Computed values

formula; symmetry; theory; result
c-boron monoarsenide; -; PET-OMat-S (machine-learned potential); "volume of the unit cell 111.9 Å³; number of formula units Z 4"
monoclinic Ti₂NbN₃; C2/m; LDA; volume of the unit cell (24 atoms) 228.5 Å³
cubic Nb₆PtAu; Pm3̄; r2SCAN; volume of the unit cell (Z = 1) 140.2 Å³
trigonal SrCd₂As₂; P3̄m1; PET-MAD-S 1.6 (machine-learned potential); volume of the unit cell (Z = 1) 129.1 Å³
Cs3RbTe2Cl8Br4; P-4m2; PBEsol; "volume of the unit cell 587.2 Å³; number of formula units Z 1; volume per atom 32.62 Å³"
trigonal AgBi₂Te₄; P3m1; r²SCAN+rVV10; "volume of the unit cell 1320 Å³; number of atoms in the cell 42"
tetragonal CoNiBe₃; P4/mmm; r2SCAN; "volume of the unit cell (Z = 2) 84.30 Å³; volume per atom 8.430 Å³"
cubic aluminium monotelluride; Fm3̄m; r²SCAN+D3(BJ); "volume of the unit cell 194.9 Å³; number of formula units Z 4"